Computed values

Calculations on hexagonal ordered W0.25Mo0.75Te0.5S1.5 in P-6m2 with r²SCAN+rVV10 yield a color coordinate L* of 70, an a* of 1, a CIELAB yellow-blue coordinate b* of -6 and a CIE 1976 a,b chroma of 6.
With r²SCAN, we obtain for orthorhombic Ni1 Sc1 Zn4 in Pmma a color coordinate L* of 78, an a* of 3, a CIELAB yellow-blue coordinate b* of -2 and a CIE 1976 a,b chroma of 4.
Calculations on monoclinic ordered Zr0.6Ti0.4 in C2/c with r²SCAN yield a color coordinate L* of 82, an a* of 1, a CIELAB yellow-blue coordinate b* of 1 and a CIE 1976 a,b chroma of 1.
Calculations on tetragonal In4 Rh1 Sc5 in P4/mmm with r²SCAN yield a color coordinate L* of 74, an a* of 0.00, a CIELAB yellow-blue coordinate b* of 0.00 and a CIE 1976 a,b chroma of 0.00.
Calculations on Ag8Zn3Al2 in C2/m with r²SCAN yield a color coordinate L* of 86, an a* of 1, a CIELAB yellow-blue coordinate b* of 2 and a CIE 1976 a,b chroma of 2.
With r²SCAN+rVV10, we obtain for monoclinic Au1 Bi1 Se2 Y4 in P2/m a color coordinate L* of 63, an a* of 0.00, a CIELAB yellow-blue coordinate b* of -2 and a CIE 1976 a,b chroma of 2.
With r²SCAN+rVV10, we obtain for triclinic C20H20AsF6O4S12 in P-1 a color coordinate L* of 40, an a* of -1, a CIELAB yellow-blue coordinate b* of -6 and a CIE 1976 a,b chroma of 6.
With r²SCAN, we obtain for orthorhombic Al4 Co1 in Cmmm a color coordinate L* of 81, an a* of 1, a CIELAB yellow-blue coordinate b* of 4 and a CIE 1976 a,b chroma of 4.